Calculated properties

LDA predicts that Ge2As2Te5 (space group P-3m1) has a cell volume V of 238.0 Å³, a number of formula units Z of 1 and a volume per atom of 26.45 Å³.
HSE12 predicts that rock-salt MgSe has a conventional cell volume (Z = 4) of 162.8 Å³ and a volume per atom of 20.35 Å³.